DFT results

Crystal & Space group & System & measured & Method & Lattice thermal conductivity along c at 300 K by the Boltzmann equation in r2SCAN [W/(m K)] \\
\hline
ordered Ga0.75Al1.25O3 & #8 & temperature: 300 & - & r²SCAN & 16.35 \\
Be3SiP2Se2 & P-4m2 & temperature: 300, grain: 20 & - & r²SCAN & 42.20 \\
GaAlP2 & R3m & temperature: 300 & - & r²SCAN & 45.87 \\
w-aluminum nitride & - & temperature: 300, grain: 20 & thermal conductivity 285 W/(m K) (300 K) & r2SCAN+rVV10 & 320.41 \\